compound, symmetry, theory, result
InCuTeS, I2₁2₁2₁, r2SCAN+rVV10, square root of the per-axis mean-square displacement (MSD) of Cu at 298 K 0.136 Å; square root of the per-axis mean-square displacement (MSD) of In at 298 K 0.114 Å; square root of the per-axis mean-square displacement (MSD) of Te at 298 K 0.107 Å; square root of the per-axis mean-square displacement (MSD) of S at 298 K 0.107 Å
MgCs₂H₄, I4/mmm, r2SCAN, square root of the per-axis mean-square displacement (MSD) of Cs at 298 K 0.137 Å; square root of the per-axis mean-square displacement (MSD) of Mg at 298 K 0.127 Å; square root of the per-axis mean-square displacement (MSD) of H at 298 K 0.180 Å
Ca2InRhO6, P21/c, r2SCAN, square root of the per-axis mean-square displacement (MSD) of Ca at 298 K 0.085 Å; square root of the per-axis mean-square displacement (MSD) of In at 298 K 0.065 Å; square root of the per-axis mean-square displacement (MSD) of Rh at 298 K 0.055 Å; square root of the per-axis mean-square displacement (MSD) of O at 298 K 0.085 Å
BaSrMgSe3, Pnma, r2SCAN+rVV10, square root of the per-axis mean-square displacement (MSD) of Ba at 298 K 0.103 Å; square root of the per-axis mean-square displacement (MSD) of Sr at 298 K 0.108 Å; square root of the per-axis mean-square displacement (MSD) of Mg at 298 K 0.103 Å; square root of the per-axis mean-square displacement (MSD) of Se at 298 K 0.105 Å
AgIn4AlSe8, P-42m, r2SCAN+rVV10, square root of the per-axis mean-square displacement (MSD) of Ag at 298 K 0.192 Å; square root of the per-axis mean-square displacement (MSD) of In at 298 K 0.121 Å; square root of the per-axis mean-square displacement (MSD) of Al at 298 K 0.115 Å; square root of the per-axis mean-square displacement (MSD) of Se at 298 K 0.124 Å
potassium hydrosulfide, P2₁/m, r2SCAN, square root of the per-axis mean-square displacement (MSD) of K at 298 K 0.177 Å; square root of the per-axis mean-square displacement (MSD) of H at 298 K 0.276 Å; square root of the per-axis mean-square displacement (MSD) of S at 298 K 0.173 Å
magnesium silicon phosphide, Pna2₁, r2SCAN, square root of the per-axis mean-square displacement (MSD) of Mg at 298 K 0.107 Å; square root of the per-axis mean-square displacement (MSD) of Si at 298 K 0.082 Å; square root of the per-axis mean-square displacement (MSD) of P at 298 K 0.089 Å
K3NdAs2S8, C2/c, r2SCAN+rVV10, square root of the per-axis mean-square displacement (MSD) of K at 298 K 0.222 Å; square root of the per-axis mean-square displacement (MSD) of Nd at 298 K 0.118 Å; square root of the per-axis mean-square displacement (MSD) of As at 298 K 0.125 Å; square root of the per-axis mean-square displacement (MSD) of S at 298 K 0.147 Å
GaAl2VO6, R3, r2SCAN+U, square root of the per-axis mean-square displacement (MSD) of Ga at 298 K 0.057 Å; square root of the per-axis mean-square displacement (MSD) of Al at 298 K 0.058 Å; square root of the per-axis mean-square displacement (MSD) of V at 298 K 0.054 Å; square root of the per-axis mean-square displacement (MSD) of O at 298 K 0.063 Å
Al₇YN₈, Cm, r2SCAN, square root of the per-axis mean-square displacement (MSD) of Y at 298 K 0.063 Å; square root of the per-axis mean-square displacement (MSD) of Al at 298 K 0.060 Å; square root of the per-axis mean-square displacement (MSD) of N at 298 K 0.064 Å
ZnMg₅O₆, C2/m, r2SCAN, square root of the per-axis mean-square displacement (MSD) of Mg at 298 K 0.064 Å; square root of the per-axis mean-square displacement (MSD) of Zn at 298 K 0.067 Å; square root of the per-axis mean-square displacement (MSD) of O at 298 K 0.064 Å
titanium monoselenide, Pnma, r2SCAN, square root of the per-axis mean-square displacement (MSD) of Ti at 298 K 0.074 Å; square root of the per-axis mean-square displacement (MSD) of Se at 298 K 0.070 Å
trirutile WCr₂O₆, -, r2SCAN+U, square root of the per-axis mean-square displacement (MSD) of Cr at 298 K 0.054 Å; square root of the per-axis mean-square displacement (MSD) of W at 298 K 0.050 Å; square root of the per-axis mean-square displacement (MSD) of O at 298 K 0.068 Å
inverse spinel Zn2SnO4, Imma, r2SCAN, square root of the per-axis mean-square displacement (MSD) of Zn at 298 K 0.079 Å; square root of the per-axis mean-square displacement (MSD) of Sn at 298 K 0.061 Å; square root of the per-axis mean-square displacement (MSD) of O at 298 K 0.074 Å
Zn₂Ge₃O₈, C2/m, r2SCAN, square root of the per-axis mean-square displacement (MSD) of Zn at 298 K 0.077 Å; square root of the per-axis mean-square displacement (MSD) of Ge at 298 K 0.062 Å; square root of the per-axis mean-square displacement (MSD) of O at 298 K 0.072 Å
Er3NiAl3Ge2, P-62m, r2SCAN, square root of the per-axis mean-square displacement (MSD) of Er at 298 K 0.071 Å; square root of the per-axis mean-square displacement (MSD) of Ni at 298 K 0.083 Å; square root of the per-axis mean-square displacement (MSD) of Al at 298 K 0.080 Å; square root of the per-axis mean-square displacement (MSD) of Ge at 298 K 0.073 Å
Gd6BiO12, R-3, r2SCAN, square root of the per-axis mean-square displacement (MSD) of Gd at 298 K 0.067 Å; square root of the per-axis mean-square displacement (MSD) of Bi at 298 K 0.056 Å; square root of the per-axis mean-square displacement (MSD) of O at 298 K 0.082 Å
Rb₂CdC₂O₆, R3̄m, r2SCAN, square root of the per-axis mean-square displacement (MSD) of Rb at 298 K 0.136 Å; square root of the per-axis mean-square displacement (MSD) of Cd at 298 K 0.113 Å; square root of the per-axis mean-square displacement (MSD) of C at 298 K 0.113 Å; square root of the per-axis mean-square displacement (MSD) of O at 298 K 0.142 Å
Ag₂SrSi₂, I4/mmm, r2SCAN, square root of the per-axis mean-square displacement (MSD) of Sr at 298 K 0.087 Å; square root of the per-axis mean-square displacement (MSD) of Ag at 298 K 0.101 Å; square root of the per-axis mean-square displacement (MSD) of Si at 298 K 0.087 Å
BiGa₄As₃, Amm2, r2SCAN+rVV10, square root of the per-axis mean-square displacement (MSD) of Ga at 298 K 0.103 Å; square root of the per-axis mean-square displacement (MSD) of Bi at 298 K 0.103 Å; square root of the per-axis mean-square displacement (MSD) of As at 298 K 0.092 Å
rubidium magnesium iodide, Pnma, r2SCAN+rVV10, square root of the per-axis mean-square displacement (MSD) of Rb at 298 K 0.169 Å; square root of the per-axis mean-square displacement (MSD) of Mg at 298 K 0.148 Å; square root of the per-axis mean-square displacement (MSD) of I at 298 K 0.142 Å
Be₂TeSe, P4̄m2, r2SCAN, square root of the per-axis mean-square displacement (MSD) of Be at 298 K 0.096 Å; square root of the per-axis mean-square displacement (MSD) of Te at 298 K 0.078 Å; square root of the per-axis mean-square displacement (MSD) of Se at 298 K 0.079 Å
A-site-ordered perovskite strontium copper titanate, -, r2SCAN, square root of the per-axis mean-square displacement (MSD) of Sr at 298 K 0.063 Å; square root of the per-axis mean-square displacement (MSD) of Cu at 298 K 0.069 Å; square root of the per-axis mean-square displacement (MSD) of Ti at 298 K 0.078 Å; square root of the per-axis mean-square displacement (MSD) of O at 298 K 0.068 Å
Dy₃LaS₆, P2₁/m, r2SCAN, square root of the per-axis mean-square displacement (MSD) of La at 298 K 0.083 Å; square root of the per-axis mean-square displacement (MSD) of Dy at 298 K 0.085 Å; square root of the per-axis mean-square displacement (MSD) of S at 298 K 0.088 Å